compound & space group & functional & remark & result \\
\hline
pyrochlore Lu2O7V2 & Fd-3m, cubic & r²SCAN & - & unit cell volume (Z = 8) 975.9 Å³; volume per atom 11.09 Å³ \\
CsS3UZn & Cmcm, orthorhombic & r2SCAN+rVV10 & - & unit cell volume 673.4 Å³; number of formula units Z 4 \\
AsNbSe3 & Pnma, orthorhombic & r2SCAN+rVV10 & - & unit cell volume (20 atoms) 500.0 Å³ \\
SeV & P63/mmc, hexagonal & GGA-PBEsol & not the ground state & unit cell volume 66.35 Å³; number of atoms in the cell 4 \\
BeN2Ti & P-3m1, trigonal & r2SCAN+rVV10 & - & unit cell volume (Z = 2) 77.84 Å³ \\
CsCl-type TbTe & - & GGA-PBE & - & unit cell volume (Z = 1) 54.56 Å³ \\
tetragonal Si2W & I4/mmm, tetragonal & SevenNet-l3i5 (machine-learned potential) & - & unit cell volume (Z = 2) 82.17 Å³; volume per atom 13.69 Å³ \\
BrCl3I2Pb3 & R3, rhombohedral & r2SCAN+rVV10 & - & unit cell volume (hexagonal axes) 951.6 Å³; number of atoms in the cell 27 \\
Hf2KSe6Y & Amm2, orthorhombic & GGA-PBE & - & unit cell volume (20 atoms) 574.3 Å³ \\
BaMgCu & P-6m2 & PET-OMAD-S (machine-learned potential) & - & unit cell volume (3 atoms) 87.96 Å³ \\
Al2O6ScY & I-42m, tetragonal & rVV10+U & - & unit cell volume (Z = 2) 200.4 Å³ \\
Ca3Ag3AsP2 & P-62c & GGA-PBEsol & - & unit cell volume (18 atoms) 353.0 Å³ \\
Br6PbSbTl & P312, trigonal & HSE12s & - & unit cell volume 357.1 Å³; number of atoms in the cell 9 \\
Br6CaTi & R-3, rhombohedral & r²SCAN & - & unit cell volume (hexagonal axes) 724.3 Å³; number of formula units Z 3 \\
Sc14Hf15N30 & P-3m1 & r²SCAN & - & unit cell volume 688.5 Å³; number of atoms in the cell 59; volume per atom 11.67 Å³ \\
BeCd3SeTe3 & R3m, rhombohedral & PET-OMAD-S (machine-learned potential) & - & unit cell volume (hexagonal axes) 709.0 Å³; number of formula units Z 3 \\
Ba8Pd4STe3 & C2/m, monoclinic & HSE & - & unit cell volume 1236 Å³; number of formula units Z 2 \\
AgAuH2S2 & P2/c, monoclinic & r2SCAN+D4 & - & unit cell volume 219.8 Å³; number of atoms in the cell 12; volume per atom 18.32 Å³ \\
AlCs2F6Y & R3m, rhombohedral & r²SCAN & - & unit cell volume (hexagonal axes, Z = 3) 823.2 Å³ \\
ScIn3N4 & Cm & GGA-PBEsol & - & unit cell volume (16 atoms) 242.6 Å³ \\
CrO4Ta & P2/c, monoclinic & r2SCAN+U & - & unit cell volume 128.3 Å³; number of formula units Z 2 \\
AuCd & R-3m, rhombohedral & AM05 & - & unit cell volume (hexagonal axes) 108.2 Å³; number of formula units Z 3; volume per atom 18.03 Å³ \\
epsilon-Lu2S3 & - & r2SCAN+rVV10 & - & unit cell volume (hexagonal axes, 30 atoms) 702.6 Å³; volume per atom 23.42 Å³ \\
PdCoPt2 & P4/mmm & PET-OMat-S (machine-learned potential) & - & unit cell volume 58.10 Å³; number of formula units Z 1; volume per atom 14.53 Å³ \\
S2Sn5Te3 & Cm, monoclinic & r²SCAN & - & unit cell volume 589.0 Å³; number of atoms in the cell 20 \\
MgO & I4/m, tetragonal & r²SCAN & - & unit cell volume (16 atoms) 223.9 Å³ \\
ZrW2AlC4 & C2/m & GGA-PBEsol & - & unit cell volume (16 atoms) 169.3 Å³ \\
CrMn2Mo6W3 & Imm2, orthorhombic & HSE & - & unit cell volume 345.4 Å³; number of atoms in the cell 24 \\
Al2GeY & P4/mmm, tetragonal & r²SCAN & - & unit cell volume 77.60 Å³; number of formula units Z 1; volume per atom 19.40 Å³ \\
LiTaO3 & R-3c & mBEEF & - & unit cell volume (hexagonal axes, Z = 6) 314.3 Å³; volume per atom 10.48 Å³ \\
CaY3Zr2N6 & C2/m & r²SCAN & - & unit cell volume (Z = 2) 326.9 Å³ \\
Br6Na2Pt & P-31m, trigonal & r2SCAN+rVV10 & - & unit cell volume (Z = 1) 267.3 Å³; volume per atom 29.70 Å³ \\